crystal; symmetry; case; functional; magnetic moment [μ_B/atom]
CoFe4Mo5O30Sr10; P1; -; r2SCAN+U; 0.26
protactinium vanadium cobalt hydride (PaVCo2H6); R-3m; -; r2SCAN meta-GGA; 0.40
intermetallic Ti2Co; I4/mmm; +2.4% uniaxial strain along [110]; r2SCAN meta-GGA; 0.18
potassium iron oxide (KFeO3); Pm-3m; spins parallel; r2SCAN meta-GGA; 0.86
Y4SbS2; Cmcm; -; r2SCAN+rVV10; 0.00
intermetallic Ta2Nb2Fe; I4/mmm; -; r2SCAN meta-GGA; 0.14
ScTc4As2; P42/mnm; -; r2SCAN meta-GGA; 0.00
CsBe2(BO3)F2; R32; -; r2SCANh; 0.00
sodium thallium sulfide (NaTlS3); Cm; -; r2SCAN+rVV10; 0.00
copper magnesium tin sulfide (Cu2MgSnS4); Pm; -; r2SCAN+rVV10; 0.00
strontium ruthenium iridium oxide (Sr8RuIr3O16); I-4; -; r2SCAN meta-GGA; 0.00
molybdenum aluminum silicide (Mo3Al2Si4); C2; -; r2SCAN meta-GGA; 0.00